Simulation summary

YMn2Hg [R3m]
functional: AM05
remark: doubtful: a missing or small moment may come from starting with too little spin, or none
net moment: 0.00 μB per atom

YbCoGaO4 [R3m]
functional: r2SCAN+U
energy above hull: 20 meV/atom
density: 7.21 g/cm³
formation energy with spin-orbit coupling: -2.423 eV/atom

Cs3Rb4KCl8 [R-3m]
functional: HSE06
theoretical band gap: 6.26 eV

Mg2ZnN2 [I4/mmm]
functional: r2SCAN+SOC
remark: The undoped crystal's own electrons and holes change the coefficient by 10 μV/K or more up to 10¹⁸ per cm³ at 600 K and up to 10¹⁹ at 900 K, and the second set's often at heavier doping and lower temperature too. Those values, of which some even have their sign reversed, hang on the gap, and on giving electrons and holes the same relaxation time. r2SCAN usually makes a gap too narrow. HSE06 gives these bands a gap of 1.33 eV
undoped Seebeck coefficient with scattering by density of states (600 K): -583 μV/K
undoped Seebeck coefficient with scattering by density of states (900 K): -391 μV/K

BaCuP2O7 [P-1], 600 K
functional: r²SCAN
frequency below which heat is carried (50%): 57 cm-1
frequency below which heat is carried (90%): 518 cm-1

Y3Rh3Si2 [Pnma]
functional: r²SCAN
volume: 19.2 Å³ per atom

MgHfAu6 [C2/m]
functional: r²SCAN
absorption of a small sphere in water (400 to 700 nm): 16 μm²/μm³
absorption of a small sphere in water (700 to 1350 nm): 3.9 μm²/μm³

C12H22BN [P21]
functional: r2SCAN+rVV10
bulk modulus: 12 GPa

YScTe6 [Amm2]
functional: r2SCAN+rVV10
bulk modulus: 47 GPa

Ti2TaC3 [Immm]
functional: LDA
energy of formation: -0.90 eV per atom

SbBO3 [P-1]
functional: r2SCAN+rVV10
mean Bader basin volume (Sb): 18.8 Å³
mean Bader basin volume (B): 1.5 Å³
mean Bader basin volume (O): 14.9 Å³

Fe5Cu2Ni [R-3m]
functional: r²SCAN
remark: doubtful: it includes the strain energy of another functional's geometry
energy of formation: 0.15 eV per atom